DFT results

Compound	Space group	System	Functional	Result
LiRuF6	#149	+3% equibiaxial strain in (11-20), other strain components zero	DFT (r2SCAN)	lowest zone-centre optic mode frequency (negative when imaginary) 113.2 cm^-1
Mg2Cd2HgSeTe4	Cm	-1% biaxial strain in the (010) plane	DFT (r2SCAN)	lowest zone-centre optic mode frequency (negative when imaginary) 20.21 cm^-1
ScPd4InGa2	#123	-	MACE-MPA-0 (machine-learned potential)	lowest zone-centre optic mode frequency (negative when imaginary) 47.48 cm^-1
Mo2InSn3	#42	-	hybrid DFT (HSE06)	lowest zone-centre optic mode frequency (negative when imaginary) 102.7 cm^-1
RuAl5	#189	-	DFT-PBEsol	lowest zone-centre optic mode frequency (negative when imaginary) 134.9 cm^-1; phonon resistivity ρph perpendicular to c at T = 300 K 34.38 μΩ-cm; phonon-induced electrical resistivity in the c direction at 300 K 32.75 μΩ-cm; λ 0.471; electron mean free path λ (300 K) 5.584 nm
NaLiSrBr4	#8	P = 4 GPa	DFT-PBEsol	lowest zone-centre optic mode frequency (negative when imaginary) 45.72 cm^-1
Sr2SeH2	#139	-	r2SCAN+D3(BJ)	lowest zone-centre optic mode frequency (negative when imaginary) 102.2 cm^-1; average high-frequency dielectric constant 4.584; directionally averaged long-wavelength refractive index 2.141; optical anisotropy Δn (ne − no) 0.003
ZrZnInAl	#47	-	DFT (LDA)	lowest zone-centre optic mode frequency (negative when imaginary) 122.7 cm^-1
B2 nickel monoaluminide	-	uniaxial strain ε = -1% along [110]	hybrid DFT (HSE06)	lowest zone-centre optic mode frequency (negative when imaginary) 288.1 cm^-1
L12 Pt3Sn	-	+1% equibiaxial strain in (111), other strain components zero	DFT-PBEsol	lowest zone-centre optic mode frequency (negative when imaginary) 82.61 cm^-1
ZrV5Ga2N2	#38	-	DFT (r2SCAN)	lowest zone-centre optic mode frequency (negative when imaginary) 95.02 cm^-1
Y2ZnAl	#38	-	DFT-PBEsol	lowest zone-centre optic mode frequency (negative when imaginary) 116.2 cm^-1
BaSr2CaSe4	Cmmm	+1.5% biaxial strain in the (010) plane, other dimensions held	DFT (r2SCAN)	lowest zone-centre optic mode frequency (negative when imaginary) 64.77 cm^-1; average high-frequency dielectric constant 4.784; directionally averaged long-wavelength refractive index 2.187
RbK2TlI4	#10	-	SevenNet-l3i5 (machine-learned potential)	lowest zone-centre optic mode frequency (negative when imaginary) 12.93 cm^-1
Ca3AlN3	#123	uniaxial strain ∥ [001]: +2%, transverse dimensions constant	hybrid DFT (HSE06)	lowest zone-centre optic mode frequency (negative when imaginary) 113.8 cm^-1
TlGaCl2F4	C2/m	-	DFT (r2SCAN)	lowest zone-centre optic mode frequency (negative when imaginary) 77.29 cm^-1; average high-frequency dielectric constant 3.194; directionally averaged long-wavelength refractive index 1.787